Computed values

1. hexagonal Al5C3N in #186, B-on-C substitution (BC), Wyckoff position 2a at (0, 0, 0.35), chemical potentials most favourable to the defect: r²SCAN with HSE06 band edges formation energy at the VBM for charge state -1 0.86 eV
2. Mg2GeO4 in I-42d, temperature: 300: r²SCAN r2SCAN BTE lattice thermal conductivity along c at 300 K 14.88 W m-1 K-1, lattice heat conductivity over linear thermal expansivity (λ_lat/α) at 300 K with the r2SCAN functional 10.96 MW/m